First-principles data

According to DFT-r2SCAN, KAg3Au2 (Cmmm) has a unit-cell volume (12 atoms) of 258.1 Å³.

According to DFT-r2SCAN, AlIn2N2Sb (Imm2) has a unit-cell volume (Z = 2) of 227.6 Å³.